Calculated properties

crystal & symmetry & functional & estimated depth of Ce³⁺'s 5d level below the conduction band [eV] \\
\hline
NaLiCa₂Lu₂Si₂O₈F₄ & P2₁, No. 4 & PBEsol, at the ground state's structure & 0.80 \\
BaLaGaO4 & P212121 & r²SCAN+U, at the ground state's structure & 0.47 \\